We ran r²SCAN on Fe$_{5}$Co (space group #12) and found that its unit-cell volume (Z = 2) is 138.6 Å³.
We ran PBE on hcp Sc (space group #194) and found that its unit-cell volume is 49.19 Å³, its number of atoms in the cell is 2 and its volume per atom is 24.60 Å³.
When La3NiRh6Pt2 (space group R-3m) is calculated with r²SCAN, the unit-cell volume (hexagonal axes, 36 atoms) is 647.6 Å³.
When Tl$_{2}$In$_{2}$IClBr$_{2}$ (space group #99) is calculated with PBE, the unit-cell volume is 282.8 Å³ and the number of formula units Z is 1.
When ZrF4 (space group I41/amd) is calculated with r²SCAN, the unit-cell volume is 242.2 Å³ and the number of formula units Z is 4.
When GaSF (space group #38) is calculated with r²SCAN+D3(BJ) (remark: doubtful: it relaxed to a cell whose proportions differ from the given one's by over 8%), the unit-cell volume is 110.9 Å³, the number of formula units Z is 2 and the volume per atom is 18.48 Å³.
When Re$_{3}$S$_{4}$Cl (space group #2) is calculated with MACE-MPA-0+D3(BJ) (machine-learned potential), the unit-cell volume (Z = 2) is 320.4 Å³ and the volume per atom is 20.03 Å³.
We ran r²SCAN on CaSc2Pt3 (space group P4/mmm) and found that its unit-cell volume (Z = 1) is 113.1 Å³.
When BC8 Sn is calculated with LDA, the unit-cell volume (16 atoms) is 479.0 Å³ and the volume per atom is 29.94 Å³.
We ran r²SCAN on Bi2Ti6K (space group P4/mmm) and found that its unit-cell volume (Z = 1) is 213.8 Å³.
We ran rev-vdW-DF2 on GeSb$_{2}$Te$_{4}$ (space group #160) and found that its unit-cell volume (hexagonal axes, Z = 3) is 655.1 Å³.
When CeSn$_{3}$ (space group #221) is calculated with PBEsol, the unit-cell volume is 100.0 Å³ and the number of atoms in the cell is 4.
When MoPt$_{3}$ (space group #47) is calculated with r²SCAN, the unit-cell volume (Z = 1) is 60.72 Å³.
When PbAuI$_{3}$ (space group #12) is calculated with r²SCAN, the unit-cell volume is 816.8 Å³ and the number of atoms in the cell is 20.
We ran HSE06 on Mn$_{4}$VPtC$_{2}$ (space group #71) and found that its unit-cell volume is 158.4 Å³ and its number of formula units Z is 2.
We ran SevenNet-l3i5 (machine-learned potential) on Li4TaBiNb2O12 (space group R3) and found that its unit-cell volume (hexagonal axes) is 676.3 Å³ and its number of atoms in the cell is 60.
We ran MACE-MPA-0 (machine-learned potential) on Mg2ZnO3 (space group I4/mmm) and found that its unit-cell volume (12 atoms) is 118.1 Å³.
We ran HSE06 on HfW$_{2}$O$_{8}$ (space group #15) and found that its unit-cell volume is 702.7 Å³, its number of formula units Z is 4 and its volume per atom is 15.97 Å³.
We ran r²SCAN on W6O15N (space group Cm) and found that its unit-cell volume is 587.8 Å³ and its number of atoms in the cell is 44.
When MnGaAl$_{2}$ (space group #139) is calculated with HSE06 (remark: doubtful), the unit-cell volume (Z = 2) is 127.7 Å³.
We ran r²SCAN+D3(BJ) on Ti$_{2}$N$_{2}$Se (space group #164) and found that its unit-cell volume is 63.24 Å³, its number of formula units Z is 1 and its volume per atom is 12.65 Å³.
When Pb$_{3}$Ge$_{5}$ (space group #25) is calculated with PET-OMat-S (machine-learned potential), the unit-cell volume is 246.1 Å³ and the number of formula units Z is 1.
We ran HSE06 on Na$_{4}$Se$_{3}$S (space group #156) and found that its unit-cell volume is 198.5 Å³, its number of formula units Z is 1 and its volume per atom is 24.82 Å³.
We ran r²SCAN on Al$_{2}$PAs (space group #115) and found that its unit-cell volume is 86.53 Å³ and its number of atoms in the cell is 4.